## tetragonal V2MoAu(001) surface (P4/nmm), thickness t = 12.3 Å
HSE06 results
remark: doubtful: it includes the strain energy of another functional's geometry
surface energy per unit area: 1.29 J m-2